Simulation summary

| formula | symmetry | case | method | result |
|---|---|---|---|---|
| Na₂LiCdBr₅ | Cmc2₁, orthorhombic | - | r2SCAN+rVV10 | energy above the ground-state hull 37 meV per atom; cohesive energy (E_coh) 2.90 eV/atom; mass density 3.96 g/cc |
| Ca2NI | P63/mmc | (10-10) surface, ending in I (out of Ca2I) over 2 Ca (out of Ca2I) and 2 N | r²SCAN | surface energy 0.42 J m-2 |
| Ca₂NiRhSi₂ | P-4m2, tetragonal | - | r²SCAN | nickel 3d occupation number per atom 8.9; band center ε_3d − E_F of occupied Ni states -2.45 eV; rhodium 4d occupation number per atom 8.5; band center ε_4d − E_F of occupied Rh states -3.42 eV; silicon 3p occupation number per atom 3.4; band center ε_3p − E_F of occupied Si states -3.10 eV |
| CsCoSbCl₆ | P312, trigonal | - | r2SCAN+U+rVV10 shifted to the HSE06 gap | static refractive index n(0) 1.83; high-frequency dielectric constant ε_∞ 3.34; refractive index at 589 nm 1.88; long-wavelength birefringence 0.046; birefringence value (Δn) at λ = 589 nm 0.056; V_d 19 |